DFT results

1. Cu2ZnSiSe4 (Pmn21), +1% biaxial strain in the (010) plane: DFT-HSE06 longest Zn bond length in the first coordination shell 2.528 Å, ε$_{zz}$ (z normal to the (010) plane) -0.798 %